- Zr2GeO6 (space group Pbcn): r²SCAN V/N 10.7 Å³/atom
- YCu₃Ga₂ (space group No. 65): LDA V/N 14.7 Å³/atom
- Cu2HgSiS2Se2 (space group Fmm2): r²SCAN V/N 20.8 Å³/atom
- NiTeSe₅ (space group No. 1): r2SCAN+rVV10 V/N 26.4 Å³/atom